crystal & space group & system & lab value & theory & remark & result \\
\hline
Ti$_{2}$V$_{3}$Pd & R$\bar{3}$m & on the lattice of Ti2V3Ni & - & r2SCAN & - & DOS near E$_{F}$ (about ±0.2 eV) 0.805 states/eV per atom \\
SrCuSn$_{2}$Si & I4mm & - & - & optB86b-vdW & - & DOS near E$_{F}$ (about ±0.2 eV) 0.240 states/eV per atom \\
Zr$_{3}$Mg & Pmmm & - & - & optB86b-vdW & - & DOS near E$_{F}$ (about ±0.2 eV) 1.050 states/eV per atom \\
Ta2V3Ni & R-3m & - & - & mBEEF & - & DOS near E$_{F}$ (about ±0.2 eV) 1.100 states/eV per atom \\
Nb & Fddd & - & - & LDA & - & DOS near E$_{F}$ (about ±0.2 eV) 1.074 states/eV per atom; mean carrier speed at the Fermi energy 5.822 10⁵ m/s \\
TiPt$_{2}$Se$_{4}$Te$_{2}$ & P$\bar{3}$m1 & +2% uniaxial strain along [11-20], other dimensions held & - & rVV10 & - & DOS near E$_{F}$ (about ±0.2 eV) 0.405 states/eV per atom; spin polarization near the Fermi level 54.31 %; highest spin moment of any atom 0.314 Bohr magnetons; E$_{strained}$ − E$_{unstrained}$ 3.518 meV per atom; uniaxial stress (tension positive) 2.325 GPa \\
TiTaSnSe$_{6}$ & P3m1 & - & - & HSE03 & - & DOS near E$_{F}$ (about ±0.2 eV) 0.277 states/eV per atom \\
YScC & P2/m & - & - & HSE06 & - & DOS near E$_{F}$ (about ±0.2 eV) 0.451 states/eV per atom; Hill shear modulus 41.33 GPa; aggregate Young's modulus Y (VRH) 105.2 GPa; ν (Hill average) 0.273; longitudinal sound velocity v$_{l}$ (polycrystalline) 5.773 km/s; speed of sound (shear waves, polycrystal) 3.225 km/s \\
Ta2Te2Se & C2/m & sheet, 1 layer & - & LDA & - & DOS near E$_{F}$ (about ±0.2 eV) 0.481 states/eV per atom \\
WPt$_{3}$Cu$_{2}$ & P4/mmm & (110) slab, 5.9 Å film & - & r2SCAN & - & DOS near E$_{F}$ (about ±0.2 eV) 0.675 states/eV per atom \\
C40 NbSi$_{2}$ & - & +3% biaxial strain in the (10-10) plane & - & LDA & - & DOS near E$_{F}$ (about ±0.2 eV) 0.417 states/eV per atom \\
RuCu2Al3 & P4/mmm & (110) surface, 12.8 Å film & - & r2SCAN & - & DOS near E$_{F}$ (about ±0.2 eV) 0.292 states/eV per atom \\
Ni$_{2}$CuSn & P4/mmm & on the lattice of Pd2CuSn & - & PBEsol & - & DOS near E$_{F}$ (about ±0.2 eV) 0.640 states/eV per atom; mean carrier speed at the Fermi energy 4.143 10⁵ m/s; Hill shear modulus 35.22 GPa; aggregate Young's modulus Y (VRH) 90.15 GPa; C11 107.0 GPa; C12 48.14 GPa \\
FeCo2Ga3 & P4/mmm & - & - & MVS & doubtful: the cells may be in different spin or electronic states, so their differences needn't come from the stated change & DOS near E$_{F}$ (about ±0.2 eV) 0.787 states/eV per atom; spin polarization near the Fermi level -36.41 %; highest spin moment of any atom 2.305 Bohr magnetons \\
MnPd$_{2}$In & Fm$\bar{3}$m & +1.5% biaxial strain in the (001) plane, other dimensions held & unstrained MnPd2In (cubic, Fm-3m): ordered moment = 4.3 μB (for Mn, 4.2 K) & r2SCAN & - & DOS near E$_{F}$ (about ±0.2 eV) 0.414 states/eV per atom; mean carrier speed at the Fermi energy 8.585 10⁵ m/s; spin polarization near the Fermi level -16.77 %; highest spin moment of any atom 4.357 Bohr magnetons; E$_{strained}$ − E$_{unstrained}$ 5.984 meV per atom; average of the two in-plane principal stresses (tension taken as positive) 3.820 GPa \\
Cl6Na2Ru & R-3 & using the Na2RuBr6 cell parameters & - & PBEsol & - & DOS near E$_{F}$ (about ±0.2 eV) 0.757 states/eV per atom; spin polarization near the Fermi level -100 %; highest spin moment of any atom 1.520 Bohr magnetons \\
Ti4RhAg & - & (110) film, about 8 Å thick, with Au for the outermost Rh & - & LDA & - & DOS near E$_{F}$ (about ±0.2 eV) 1.048 states/eV per atom; spin polarization near the Fermi level 15.48 %; highest spin moment of any atom 0.554 Bohr magnetons \\
ZrTiGe & P$\bar{6}$2m & - & - & r2SCAN & - & DOS near E$_{F}$ (about ±0.2 eV) 0.576 states/eV per atom \\
PtCu3 & Pm-3m & +3% uniaxial strain along [110], other dimensions held & - & rMGGAC & doubtful: the run may have ended in a false, metastable or unconverged electronic or spin state & DOS near E$_{F}$ (about ±0.2 eV) 0.459 states/eV per atom; mean carrier speed at the Fermi energy 5.772 10⁵ m/s \\
FeTi$_{2}$Si$_{2}$ & P4/mbm & on the lattice of FeTi2Ge2 & - & PBEsol & - & DOS near E$_{F}$ (about ±0.2 eV) 0.647 states/eV per atom; spin polarization near the Fermi level -5.07 %; highest spin moment of any atom 1.268 Bohr magnetons; magnetocrystalline anisotropy energy E$_{MCA}$ (positive favors an easy axis) -0.006 meV per atom; MAE per unit volume (positive for easy-axis anisotropy) -0.067 MJ/m³; m$_{L}$ (most magnetic element) 0.028 Bohr magnetons \\
HfNiSiAs & P4/nmm & - & - & SOGGA & - & DOS near E$_{F}$ (about ±0.2 eV) 0.720 states/eV per atom; spin polarization near the Fermi level -17.27 %; highest spin moment of any atom 0.119 Bohr magnetons \\
V$_{4}$Mn & I4/m & - & - & r2SCAN+rVV10 & - & DOS near E$_{F}$ (about ±0.2 eV) 1.035 states/eV per atom \\
AgCu2Al & Pm & +2.4% uniaxial strain along [010], other dimensions held & - & rSCAN & - & DOS near E$_{F}$ (about ±0.2 eV) 0.282 states/eV per atom \\
Pt$_{2}$Mg$_{3}$ & P$\bar{3}$m1 & - & - & r2SCAN & - & DOS near E$_{F}$ (about ±0.2 eV) 0.367 states/eV per atom; Hill shear modulus 41.14 GPa; aggregate Young's modulus Y (VRH) 107.8 GPa; C11 145.4 GPa; C12 71.46 GPa; C13 61.15 GPa \\